{"compound": "titanite-type CaAlSiO₄F", "system": "T/K = 600", "method": "DFT (r2SCAN)", "lattice thermal conductivity [W/(m K)]": 4.1, "isotopically pure lattice thermal conductivity [W/(m K)]": 4.1, "lattice thermal conductivity in 100 nm grains [W/(m K)]": 3.6, "lattice thermal diffusivity [mm²/s]": 1.2, "isochoric heat capacity [MJ/(m³ K)]": 3.41, "heat capacity weighted anharmonic linewidth percent of frequency": 3.8}
{"compound": "Ni6O7", "space_group": "P-1", "system": "at 600 K", "method": "r²SCAN+U", "lattice thermal conductivity [W/(m K)]": 4.7, "isotopically pure lattice thermal conductivity [W/(m K)]": 4.8, "lattice thermal conductivity in 100 nm grains [W/(m K)]": 3.8, "lattice thermal diffusivity [mm²/s]": 1.2, "isochoric heat capacity [MJ/(m³ K)]": 4.07, "heat capacity weighted anharmonic linewidth percent of frequency": 3.9}
{"compound": "Y3BiO7", "space_group": "P-1", "system": "at 300 K", "method": "DFT (r2SCAN)", "lattice thermal conductivity (a) [W/(m K)]": 3.3, "lattice thermal conductivity (b) [W/(m K)]": 3.1, "lattice thermal conductivity (c) [W/(m K)]": 3.5}
{"compound": "Sr2ZrSnO6", "space_group": "P21/c", "system": "at 600 K", "method": "DFT (r2SCAN)", "lattice thermal conductivity [W/(m K)]": 2.5, "isotopically pure lattice thermal conductivity [W/(m K)]": 2.5, "lattice thermal conductivity in 100 nm grains [W/(m K)]": 2.1, "lattice thermal diffusivity [mm²/s]": 0.86, "isochoric heat capacity [MJ/(m³ K)]": 2.87, "heat capacity weighted anharmonic linewidth percent of frequency": 5.7}
{"compound": "beta-MoB", "space_group": "Cmcm", "system": "at 600 K", "method": "DFT (r2SCAN)", "remark": "metallic, and in good metals electrons carry most of the heat; by r2SCAN, their part is 58 W/(m K) at 300 K; the lattice part leaves out scattering by electrons, so may be too high", "lattice thermal conductivity (a) [W/(m K)]": 24, "lattice thermal conductivity (b) [W/(m K)]": 19, "lattice thermal conductivity (c) [W/(m K)]": 22}
{"compound": "BaMg2Al2N4", "space_group": "Cm", "system": "at 600 K", "method": "DFT (r2SCAN)", "lattice thermal conductivity (a) [W/(m K)]": 5.4, "lattice thermal conductivity (b) [W/(m K)]": 8.0, "lattice thermal conductivity (c) [W/(m K)]": 4.9}
{"compound": "Al1 O4 V1", "space_group": "Cmcm, no. 63", "system": "T/K = 600", "method": "DFT (r2SCAN)", "lattice thermal conductivity [W/(m K)]": 10, "isotopically pure lattice thermal conductivity [W/(m K)]": 10, "lattice thermal conductivity in 100 nm grains [W/(m K)]": 7.7, "lattice thermal diffusivity [mm²/s]": 2.9, "isochoric heat capacity [MJ/(m³ K)]": 3.42, "heat capacity weighted anharmonic linewidth percent of frequency": 2.4}
{"compound": "tetragonal BiOBr", "space_group": "P4/nmm, no. 129", "system": "T/K = 600", "method": "r²SCAN+rVV10", "lattice thermal conductivity [W/(m K)]": 1.7, "isotopically pure lattice thermal conductivity [W/(m K)]": 1.7, "lattice thermal conductivity in 100 nm grains [W/(m K)]": 1.5, "lattice thermal diffusivity [mm²/s]": 0.88, "isochoric heat capacity [MJ/(m³ K)]": 1.93, "heat capacity weighted anharmonic linewidth percent of frequency": 7.7}